First-principles data

## GdVB4 [Pbam]
DFT (r2SCAN) results
states at the Fermi level per eV per atom of its element (Gd 5d): 0.19
states at the Fermi level per eV per atom of its element (Gd 4f): 0.036
states at the Fermi level per eV per atom of its element (V 3d): 0.71
states at the Fermi level per eV per atom of its element (B 2p): 0.062

## In$_{4}$I$_{4}$Br [C2/m, no. 12]
r2SCAN+rVV10 results
states at the Fermi level per eV per atom of its element (In 5s): 0.48
states at the Fermi level per eV per atom of its element (In 5p): 0.079
states at the Fermi level per eV per atom of its element (I 5p): 0.41
states at the Fermi level per eV per atom of its element (Br 4p): 0.34

## AuScSi [P2$_{1}$/m, no. 11]
DFT (r2SCAN) results
states at the Fermi level per eV per atom of its element (Sc 3d): 0.27
states at the Fermi level per eV per atom of its element (Au 5d): 0.039
states at the Fermi level per eV per atom of its element (Si 3p): 0.085

## Sr5Ru2N6 [C2/c]
DFT (r2SCAN) results
states at the Fermi level per eV per atom of its element (Sr 4d): 0.26
states at the Fermi level per eV per atom of its element (Ru 4d): 1.18
states at the Fermi level per eV per atom of its element (N 2p): 0.27

## Sc3TaFe8 [R3m]
DFT (r2SCAN) results
states at the Fermi level per eV per atom of its element (Sc 3d): 0.17
states at the Fermi level per eV per atom of its element (Ta 5d): 0.42
states at the Fermi level per eV per atom of its element (Fe 3d): 0.28

## Mo$_{3}$Rb$_{2}$As$_{3}$ [P$\bar{6}$m2, no. 187]
r2SCAN+rVV10 results
states at the Fermi level per eV per atom of its element (Mo 4d): 0.54
states at the Fermi level per eV per atom of its element (As 4s): 0.008
states at the Fermi level per eV per atom of its element (As 4p): 0.31

## Sn$_{2}$IrLa$_{2}$ [C2/m, no. 12]
DFT (r2SCAN) results
states at the Fermi level per eV per atom of its element (La 5d): 0.42
states at the Fermi level per eV per atom of its element (La 4f): 0.068
states at the Fermi level per eV per atom of its element (Ir 5d): 0.33
states at the Fermi level per eV per atom of its element (Sn 5s): 0.019
states at the Fermi level per eV per atom of its element (Sn 5p): 0.37

## NiScSi [Pnma, no. 62]
DFT (r2SCAN) results
states at the Fermi level per eV per atom of its element (Sc 3d): 0.49
states at the Fermi level per eV per atom of its element (Ni 3d): 0.41
states at the Fermi level per eV per atom of its element (Si 3p): 0.30

## NbRhPtCu [I-4m2]
DFT (r2SCAN) results
states at the Fermi level per eV per atom of its element (Nb 4d): 0.63
states at the Fermi level per eV per atom of its element (Rh 4d): 0.35
states at the Fermi level per eV per atom of its element (Pt 5d): 0.19
states at the Fermi level per eV per atom of its element (Cu 3d): 0.12

## BaN2F [Pmmn]
DFT (r2SCAN) results
states at the Fermi level per eV per atom of its element (Ba 5d): 0.020
states at the Fermi level per eV per atom of its element (N 2p): 0.082
states at the Fermi level per eV per atom of its element (F 2p): 0.001

## Pt$_{6}$PdNi$_{8}$ [C2/m, no. 12]
DFT (r2SCAN) results
states at the Fermi level per eV per atom of its element (Ni 3d): 1.07
states at the Fermi level per eV per atom of its element (Pd 4d): 0.53
states at the Fermi level per eV per atom of its element (Pt 5d): 0.53

## AgPt$_{3}$Ca$_{4}$ [Pmm2, no. 25]
DFT (r2SCAN) results
states at the Fermi level per eV per atom of its element (Ca 3d): 0.17
states at the Fermi level per eV per atom of its element (Pt 5d): 0.088
states at the Fermi level per eV per atom of its element (Ag 4d): 0.014

## La5Cu2Ga5 [C2/m]
DFT (r2SCAN) results
states at the Fermi level per eV per atom of its element (La 5d): 0.88
states at the Fermi level per eV per atom of its element (La 4f): 0.10
states at the Fermi level per eV per atom of its element (Cu 3d): 0.13
states at the Fermi level per eV per atom of its element (Ga 4s): 0.015
states at the Fermi level per eV per atom of its element (Ga 4p): 0.68

## Zn$_{3}$HfMg [Cmcm, no. 63]
DFT (r2SCAN) results
states at the Fermi level per eV per atom of its element (Hf 5d): 1.22
states at the Fermi level per eV per atom of its element (Zn 3d): 0.014

## Y4Ga12Ge [Im-3m]
DFT (r2SCAN) results
states at the Fermi level per eV per atom of its element (Y 4d): 0.87
states at the Fermi level per eV per atom of its element (Ga 4s): 0.093
states at the Fermi level per eV per atom of its element (Ga 4p): 0.36
states at the Fermi level per eV per atom of its element (Ge 4s): 0.31
states at the Fermi level per eV per atom of its element (Ge 4p): 0.10

## Cu$_{5}$Ni$_{6}$Ge [Immm, no. 71]
DFT (r2SCAN) results
states at the Fermi level per eV per atom of its element (Ni 3d): 0.79
states at the Fermi level per eV per atom of its element (Cu 3d): 0.17
states at the Fermi level per eV per atom of its element (Ge 4s): 0.067
states at the Fermi level per eV per atom of its element (Ge 4p): 0.22

## Sr3RhBi3 [C2/m]
r2SCAN+rVV10 results
states at the Fermi level per eV per atom of its element (Sr 4d): 0.28
states at the Fermi level per eV per atom of its element (Rh 4d): 0.93
states at the Fermi level per eV per atom of its element (Bi 6s): 0.019
states at the Fermi level per eV per atom of its element (Bi 6p): 0.48

## Nb$_{5}$Ti$_{5}$P$_{6}$ [Amm2, no. 38]
DFT (r2SCAN) results
states at the Fermi level per eV per atom of its element (Ti 3d): 0.71
states at the Fermi level per eV per atom of its element (Nb 4d): 0.93
states at the Fermi level per eV per atom of its element (P 3p): 0.076

## Ca8In2Si [Immm]
DFT (r2SCAN) results
states at the Fermi level per eV per atom of its element (Ca 3d): 0.29
states at the Fermi level per eV per atom of its element (In 5s): 0.005
states at the Fermi level per eV per atom of its element (In 5p): 0.093
states at the Fermi level per eV per atom of its element (Si 3p): 0.079

## AlV$_{2}$C MAX phase
DFT (r2SCAN) results
states at the Fermi level per eV per atom of its element (V 3d): 1.08
states at the Fermi level per eV per atom of its element (Al 3p): 0.096
states at the Fermi level per eV per atom of its element (C 2p): 0.042

## Cr2FeC [Pnma]
DFT (r2SCAN) results
states at the Fermi level per eV per atom of its element (Cr 3d): 0.65
states at the Fermi level per eV per atom of its element (Fe 3d): 0.74
states at the Fermi level per eV per atom of its element (C 2p): 0.11

## Al$_{3}$AuNiCoZr$_{3}$ [P$\bar{6}$, no. 174]
DFT (r2SCAN) results
states at the Fermi level per eV per atom of its element (Zr 4d): 0.46
states at the Fermi level per eV per atom of its element (Co 3d): 0.48
states at the Fermi level per eV per atom of its element (Ni 3d): 0.22
states at the Fermi level per eV per atom of its element (Au 5d): 0.073
states at the Fermi level per eV per atom of its element (Al 3p): 0.14

## Mg$_{3}$NaK$_{4}$F$_{12}$ [Im$\bar{3}$m, no. 229]
DFT (r2SCAN) results
states at the Fermi level per eV per atom of its element (F 2p): 0.89

## cubic Laves phase Ir$_{2}$Yb
DFT (r2SCAN) results
states at the Fermi level per eV per atom of its element (Yb 5d): 0.16
states at the Fermi level per eV per atom of its element (Yb 4f): 3.38
states at the Fermi level per eV per atom of its element (Ir 5d): 1.11